1. vacancy-ordered double perovskite caesium hexachloroplatinate (Cs2PtCl6): r2SCAN+rVV10 vibrational entropy (50 K) 62.1 J/(mol K), vibrational entropy (100 K) 144.9 J/(mol K), vibrational entropy (200 K) 266.4 J/(mol K), vibrational entropy (298 K) 348.3 J/(mol K), vibrational entropy (600 K) 499.5 J/(mol K), vibrational entropy (1000 K) 612.9 J/(mol K)
2. YbMgSn in P6̄2m, no. 189: DFT (r2SCAN) energy above hull 0.0 meV/atom, cohesive energy 2.97 eV/atom, states at Fermi level 0.16 per eV per atom, unenhanced Sommerfeld coefficient 1.14 mJ/(mol K²), density 6.77 g/cm³, formation energy with spin-orbit coupling -0.628 eV/atom
3. Fe₂Zn in I4₁/amd, no. 141: DFT (r2SCAN) energy above hull 22 meV/atom, cohesive energy 3.59 eV/atom, states at Fermi level 0.42 per eV per atom, unenhanced Sommerfeld coefficient 2.94 mJ/(mol K²), density 7.99 g/cm³
4. Cs2S3 in Cmc21: r2SCAN+rVV10 vibrational entropy (50 K) 48.0 J/(mol K), vibrational entropy (100 K) 101.5 J/(mol K), vibrational entropy (200 K) 171.0 J/(mol K), vibrational entropy (298 K) 216.5 J/(mol K), vibrational entropy (600 K) 300.5 J/(mol K), vibrational entropy (1000 K) 363.5 J/(mol K)
5. Ca₂In₄Bi₃ in C2/m, no. 12: r2SCAN+rVV10 energy above hull 100 meV/atom, cohesive energy 2.87 eV/atom, states at Fermi level 0.49 per eV per atom, unenhanced Sommerfeld coefficient 10.35 mJ/(mol K²), density 7.60 g/cm³, formation energy with spin-orbit coupling -0.361 eV/atom
6. Nd₂HgO₄ in C2/m, no. 12: DFT (r2SCAN) vibrational entropy (50 K) 20.3 J/(mol K), vibrational entropy (100 K) 58.8 J/(mol K), vibrational entropy (200 K) 128.8 J/(mol K), vibrational entropy (298 K) 183.4 J/(mol K), vibrational entropy (600 K) 294.0 J/(mol K), vibrational entropy (1000 K) 380.1 J/(mol K)
7. La₄TiN₅ in I4, no. 79: DFT (r2SCAN) energy above hull 102 meV/atom, cohesive energy 5.95 eV/atom, states at Fermi level 0.22 per eV per atom, unenhanced Sommerfeld coefficient 5.3 mJ/(mol K²), density 6.67 g/cm³
8. Mo₃Co₃C in Fd3̄m, no. 227: DFT (r2SCAN) vibrational entropy (50 K) 13.3 J/(mol K), vibrational entropy (100 K) 56.7 J/(mol K), vibrational entropy (200 K) 135.8 J/(mol K), vibrational entropy (298 K) 193.2 J/(mol K), vibrational entropy (600 K) 305.9 J/(mol K), vibrational entropy (1000 K) 393.4 J/(mol K)
9. Mg₂B in P3̄m1, no. 164: DFT (r2SCAN) energy above hull 22 meV/atom, cohesive energy 3.27 eV/atom, states at Fermi level 0.26 per eV per atom, unenhanced Sommerfeld coefficient 1.86 mJ/(mol K²), density 2.08 g/cm³
10. Li₂Fe(SO₄)₂ in P2₁/c, no. 14: r2SCAN+U vibrational entropy (50 K) 13 J/(mol K), vibrational entropy (100 K) 53 J/(mol K), vibrational entropy (200 K) 140 J/(mol K), vibrational entropy (298 K) 216 J/(mol K), vibrational entropy (600 K) 389 J/(mol K), vibrational entropy (1000 K) 538 J/(mol K)
11. Ti₃Pt₂CoAl₃ in P6̄2m, no. 189: PBEsol+DMFT electronic heat capacity coefficient γ 13.833 mJ/(mol K²)
12. K2MgCoH6 in P-3m1: PBEsol+DMFT electronic heat capacity coefficient γ 9.07 mJ/(mol K²)